Simulation summary

When C4Hf5O (R-3m, no. 166) (-2% uniaxial strain along [11-20]) is calculated with DFT (PBEsol), the average volume per atom is 12.0 Å³/atom. When (C4H10N2)(C6H6O2) (P-1, no. 2) is calculated with r²SCAN+rVV10 and r²SCAN, the Frohlich constant for electrons is 2.61, the stabilisation energy of the electron polaron is 168 meV, the hole Fröhlich coupling constant is 3.78 and the effective LO phonon energy ħω_LO is 63 meV. When I3Sb (R-3) is measured, the cohesive energy is 1.73 eV per atom (heats of formation), the density is 4.917 g/cm³ (hexagonal, 290 K) and the formation enthalpy is -100 kJ/mol (BiI3 type). We ran r²SCAN+rVV10 on trigonal I3Sb and found that its hull distance is 0.0 meV per atom, its cohesion energy is 2.16 eV atom⁻¹, its crystallographic density Dx is 5.07 g/cm³ and its formation energy with SOC is -0.352 eV atom⁻¹. We ran r²SCAN+U shifted to the HSE06 gap on Ce3CmV4O16 (C222, no. 21) and found that its n(0) is 2.04, its optical dielectric constant is 4.18, its real part of the complex refractive index at 589 nm is 2.14, its Δn(λ → ∞) is 0.242, its birefringence at 589 nm is 0.345 and its energy at which direct absorption first reaches 1 per micrometre is 1.95 eV. When Mg3O8SnZn3 (C2/m, no. 12) is calculated with SevenNet-l3i5 (machine-learned potential), the compression modulus is 130 GPa. We ran hybrid DFT (HSE06) on AcCsTe2 (P63/mmc, no. 194) and found that its formation energy is -1.73 eV atom⁻¹. When C10H12CoN2O8P2 (P-1, no. 2) is calculated with r²SCAN+rVV10, the minimum H–O interatomic distance is 0.99 Å, the minimum H–C interatomic distance is 1.08 Å, the minimum N–C interatomic distance is 1.33 Å, the minimum P–O interatomic distance is 1.50 Å and the minimum Co–O interatomic distance is 1.99 Å. We ran r²SCAN+rVV10 on tetragonal Ga2AsP(100) [zincblende (110)] on top of cubic La2O3(110) and found that its ideal work of separation (W_sep) is 1.55 J m⁻², its shortest nearest-neighbor distance across the interface is 1.88 Å and its interface dipole potential step ΔV is 3.07 eV.